Computed values

- C6H5BrN2 (space group P-1, No. 2): HSE06+D3 conventional cell volume (Z = 2) 350.7 Å³
- platinum fluoride PtF4 (space group Fdd2, No. 43): PET-OMat-S+D3(BJ) (machine-learned potential) conventional cell volume (40 atoms) 519.8 Å³
- indium telluride In2Te5 (space group I4/m, No. 87): PBEsol conventional cell volume 464.8 Å³, number of atoms in the cell 14
- Nb4CoNi7 intermetallic (space group P-3m1, No. 164): PET-OMat-S (machine-learned potential) conventional cell volume (12 atoms) 155.9 Å³
- Hf4ZnGaC2 (space group P-6m2): PBEsol conventional cell volume (Z = 1) 127.5 Å³
- PdRh2 intermetallic (space group Immm, No. 71): r2SCAN conventional cell volume 84.59 Å³, number of atoms in the cell 6
- niobium molybdenum arsenide NbMoAs4 (space group Cm, No. 8): PET-MAD-S 1.6 (machine-learned potential) conventional cell volume 213.5 Å³, number of atoms in the cell 12
- HfO2 (space group P42/nmc): PET-OMat-S (machine-learned potential) conventional cell volume 67.50 Å³, number of atoms in the cell 6
- CdHg4STe4 (space group Imm2): r2SCAN conventional cell volume (20 atoms) 666.9 Å³
- MgZnGe2O6 (space group C2/c, No. 15): MACE-MPA-0 (machine-learned potential) conventional cell volume 482.8 Å³, number of formula units Z 4, volume per atom 12.07 Å³
- ScTeCl (space group Pmmn, No. 59): rev-vdW-DF2 conventional cell volume (6 atoms) 170.4 Å³
- SiO2 (space group P6322): r²SCAN+D3(BJ) conventional cell volume 185.7 Å³, number of atoms in the cell 12
- FeZn (space group P4/mmm): r2SCAN conventional cell volume 25.04 Å³, number of formula units Z 1
- GeTiO4 (space group Cmmm, No. 65): SevenNet-0 (machine-learned potential) conventional cell volume 123.0 Å³, number of formula units Z 2
- Y3Zn2Ga intermetallic (space group P4/mmm, No. 123): PBEsol conventional cell volume (6 atoms) 131.4 Å³, volume per atom 21.90 Å³
- rubidium lithium hafnium selenide RbLiHfSe3 (space group Cmcm, No. 63): r2SCAN conventional cell volume (24 atoms) 618.2 Å³
- GaGeTe (space group P-3m1, No. 164): r²SCAN+rVV10 conventional cell volume (6 atoms) 165.8 Å³
- francium zinc cadmium iodide Fr2ZnCdI6 (space group P-3m1, No. 164): r²SCAN+SOC conventional cell volume 429.4 Å³, number of formula units Z 1
- cesium potassium chloride CsKCl2 (space group R-3m, No. 166): r²SCAN+rVV10 conventional cell volume (hexagonal axes) 425.4 Å³, number of formula units Z 3
- Ca2TeSO8 (space group P-4m2, No. 115): HSE06 conventional cell volume (Z = 1) 344.8 Å³
- Sc2Sn3 intermetallic (space group P-1, No. 2): r2SCAN conventional cell volume 471.0 Å³, number of atoms in the cell 20
- SrCe2Se4 (space group I-42d): r²SCAN+rVV10 conventional cell volume 742.6 Å³, number of atoms in the cell 28
- Cd3AsCl3 (space group Pnma): r²SCAN+rVV10 conventional cell volume (Z = 4) 747.9 Å³
- CdZnTe2 (space group Pna21): bond-order (force field) conventional cell volume (16 atoms) 488.3 Å³
- barium tin sulfide BaSn3S4 (space group Pm, No. 6): r²SCAN+rVV10 conventional cell volume 211.0 Å³, number of atoms in the cell 8
- gallium aluminum antimonide GaAlSb2 (space group P-4m2, No. 115): r²SCAN+rVV10 conventional cell volume 115.3 Å³, number of formula units Z 1
- SnHfSi2O8 (space group Cmmm): PET-OMat-S (machine-learned potential) conventional cell volume 246.8 Å³, number of atoms in the cell 24
- ZnGaAlS2O2 (space group C2, No. 5): HISS conventional cell volume (14 atoms) 228.8 Å³
- Mg5HgO6 (space group C2/m): MACE-MPA-0+D3(BJ) (machine-learned potential) conventional cell volume 244.3 Å³, number of formula units Z 2, volume per atom 10.18 Å³
- zinc telluride ZnTe: rSCAN conventional cell volume (Z = 4) 226.9 Å³
- Cs2HfF6 (space group P-3m1): rev-vdW-DF2 conventional cell volume 175.9 Å³, number of atoms in the cell 9, volume per atom 19.54 Å³
- NbAl intermetallic (space group P-6m2, No. 187): PET-OMAD-S (machine-learned potential) conventional cell volume 33.60 Å³, number of atoms in the cell 2